Within r2SCAN, orthorhombic intermetallic Sc6PdGa5 [Cmmm, #65] is found to have an energy above hull of 38 meV/atom, a cohesive energy of 4.22 eV/atom, a states at Fermi level of 0.59 per eV per atom, an unenhanced Sommerfeld coefficient of 16.6 mJ/(mol K²) and a density of 5.39 g/cm³.
Within r2SCAN, B32 LiZn is found to have an energy above hull of 0.0 meV/atom, a cohesive energy of 1.73 eV/atom, a states at Fermi level of 0.29 per eV per atom, an unenhanced Sommerfeld coefficient of 1.38 mJ/(mol K²) and a density of 4.24 g/cm³.
Within PET-OMAD-S (machine-learned potential), anti-Ruddlesden–Popper Ca4As2O is found to have a lowest optical phonon at the zone centre (negative if imaginary) of 103.5 cm⁻¹, a mean linear thermal expansion coefficient at 300 K of 16.87 10⁻⁶/K, a thermal expansion coefficient across the c axis at 300 K of 9.191 10⁻⁶/K, a thermal expansion coefficient along the c axis at 300 K of 32.23 10⁻⁶/K, a mean Grüneisen parameter at 300 K of 1.725 and a heat capacity at constant pressure at 300 K of 165.20 J/(mol K).
Within r2SCAN, tetragonal intermetallic Y5Mg4Au [P4/mmm, #123] is found to have an energy above hull of 22 meV/atom, a cohesive energy of 3.36 eV/atom, a states at Fermi level of 0.78 per eV per atom, an unenhanced Sommerfeld coefficient of 18.3 mJ/(mol K²), a density of 4.61 g/cm³ and a formation energy with spin-orbit coupling of -0.280 eV/atom.
cubic Mo4NiGaS8 (molybdenum nickel gallium sulfide) [F-43m, #216] was studied in PBEsol+DMFT, where its electronic heat capacity coefficient γ equals 41.75 mJ/(mol K²).
Within PBEsol+DMFT, orthorhombic intermetallic Ti2Fe7 [Fmmm, #69] is found to have an electronic heat capacity coefficient γ of 120.96 mJ/(mol K²).
Within PBEsol+DMFT, tetragonal intermetallic NiCu6Zn [P4/mmm, #123] is found to have an electronic heat capacity coefficient γ of 9.488 mJ/(mol K²).
Within r2SCAN+U+rVV10, saltonseaite (K3NaMnCl6) is found to have a vibrational entropy (50 K) of 48 J/(mol K), a vibrational entropy (100 K) of 153 J/(mol K), a vibrational entropy (200 K) of 310 J/(mol K), a vibrational entropy (298 K) of 414 J/(mol K), a vibrational entropy (600 K) of 601 J/(mol K) and a vibrational entropy (1000 K) of 740 J/(mol K).
Within r2SCAN, Sr3CuAg3 [C2/m] is found to have an energy above hull of 31 meV/atom, a cohesive energy of 2.77 eV/atom, a states at Fermi level of 0.54 per eV per atom, an unenhanced Sommerfeld coefficient of 8.89 mJ/(mol K²) and a density of 5.40 g/cm³.
rhombohedral intermetallic Ca2LaNi6Pt3 [R-3m, #166] was studied in r2SCAN, where its energy above hull equals 92 meV/atom, its cohesive energy equals 4.89 eV/atom, its states at Fermi level equals 0.55 per eV per atom, its unenhanced Sommerfeld coefficient equals 15.7 mJ/(mol K²), its density equals 9.95 g/cm³ and its formation energy with spin-orbit coupling equals -0.454 eV/atom.
orthorhombic HfCrP (hafnium chromium phosphide) [Pnma, #62] was studied in PBEsol+DMFT, where its electronic heat capacity coefficient γ equals 19.215 mJ/(mol K²).
trigonal HfTiInC (hafnium titanium indium carbide) [P-3m1, #164] was studied in r2SCAN, where its energy above hull equals 24 meV/atom, its cohesive energy equals 6.05 eV/atom, its states at Fermi level equals 0.27 per eV per atom, its unenhanced Sommerfeld coefficient equals 2.52 mJ/(mol K²), its density equals 8.97 g/cm³ and its formation energy with spin-orbit coupling equals -0.786 eV/atom.
orthorhombic Li4CaEuGe2 (lithium calcium europium germanide) [Pmm2, #25] was studied in r2SCAN, where its energy above hull equals 1 meV/atom, its cohesive energy equals 2.79 eV/atom, its states at Fermi level equals 0.34 per eV per atom, its unenhanced Sommerfeld coefficient equals 6.48 mJ/(mol K²) and its density equals 3.52 g/cm³.
Within r2SCAN, LaNi4P2 [P42/mnm] is found to have an energy above hull of 95 meV/atom, a cohesive energy of 4.92 eV/atom, a states at Fermi level of 0.87 per eV per atom, an unenhanced Sommerfeld coefficient of 14.28 mJ/(mol K²) and a density of 7.55 g/cm³.
Within r2SCAN+rVV10, tetragonal AgPb2Cl6 (silver lead chloride) [P4_2/mnm, #136] is found to have an energy above hull of 86 meV/atom, a cohesive energy of 3.00 eV/atom, a states at Fermi level of 0.61 per eV per atom, an unenhanced Sommerfeld coefficient of 12.96 mJ/(mol K²), a density of 4.66 g/cm³ and a formation energy with spin-orbit coupling of -1.015 eV/atom.
tetragonal Mn8Ge (manganese germanide) [I4/mmm, #139] was studied in PBEsol+DMFT, where its electronic heat capacity coefficient γ equals 53.478 mJ/(mol K²).